Computed values

With r²SCAN with HSE06 band edges, we obtain for P on Si's site in K4Na2Si6O15 in C2/c (site 8f at 0.07 0.25 0.89) a no. of unpaired electrons for defect charge +1 of 0.00, a no. of unpaired electrons for defect charge 0 of 1 and a no. of unpaired electrons for defect charge -1 of 0.00.

With r²SCAN with HSE06 band edges, we obtain for interstitial H in BiMgVO5 in P21/c a no. of unpaired electrons for defect charge +1 of 0.00, a no. of unpaired electrons for defect charge 0 of 1 and a no. of unpaired electrons for defect charge -1 of 0.00.

With r²SCAN with HSE06 band edges, we obtain for a Be vacancy defect (VBe) in Zn3BeO4 in Pmn21 a no. of unpaired electrons for defect charge +3 of 1, a no. of unpaired electrons for defect charge +2 of 2, a no. of unpaired electrons for defect charge +1 of 1, a no. of unpaired electrons for defect charge 0 of 0.00, a no. of unpaired electrons for defect charge -1 of 1 and a no. of unpaired electrons for defect charge -2 of 0.00.

With r²SCAN with HSE06 band edges, we obtain for a substitutional Co impurity at the Sc site (CoSc) in thortveitite-type Sc2Si2O7 a no. of unpaired electrons for defect charge +3 of 1, a no. of unpaired electrons for defect charge +2 of 2, a no. of unpaired electrons for defect charge +1 of 5, a no. of unpaired electrons for defect charge 0 of 4, a no. of unpaired electrons for defect charge -1 of 3 and a no. of unpaired electrons for defect charge -2 of 2.